| compound | symmetry | case | functional | result |
|---|---|---|---|---|
| BaPtIn3 | P4/nmm | - | r2SCAN | mean Bader basin volume V_Bader of Ba 27.7 Å³; mean Bader basin volume V_Bader of Pt 29.7 Å³; mean Bader basin volume V_Bader of In 25.8 Å³ |
| C14H12BF2NO2 | Cc | - | HSE06 | calculated Eg (direct) 2.93 eV; calculated SOC-corrected band gap 2.93 eV |
| SrLaNi2 | Amm2 | - | r2SCAN | 400–700 nm absorption cross section per volume of a sphere in water in the small-particle limit 17 μm²/μm³; 700–1350 nm absorption cross section per volume of a sphere in water in the small-particle limit 6.2 μm²/μm³ |
| beta-MgAgSb | P4/nmm | - | PBEsol | lowest optical-branch frequency at the BZ center (negative for an imaginary mode) 43.96 cm-1 |
| K2Sc2USe6 | C2/m | - | r2SCAN+rVV10 | mean Bader basin volume V_Bader of K 22.0 Å³; mean Bader basin volume V_Bader of Sc 10.9 Å³; mean Bader basin volume V_Bader of U 20.5 Å³; mean Bader basin volume V_Bader of Se 37.5 Å³ |
| K2PdTe3O12 | R-3m | - | r2SCAN | mean net atomic charge of K from Bader analysis 0.92 e; mean net atomic charge of Pd from Bader analysis 1.62 e; mean net atomic charge of Te from Bader analysis 3.47 e; mean net atomic charge of O from Bader analysis -1.15 e |
| FePO4 | Cmcm | ion: H, by: interstitial, directions: 1 | r2SCAN (on a learned potential's structures, which DFT didn't relax again where its forces were small, with any size correction from that potential's own relaxations) | lowest energy barrier for long-range migration of interstitial H 0.146 eV |
| NiTa2Te2O10 | P-1 | temp. 600 K | r2SCAN+U | phonon frequency at which cumulative κ_lat reaches 50% of the total 55 cm-1; phonon frequency at which cumulative κ_lat reaches 90% of the total 336 cm-1 |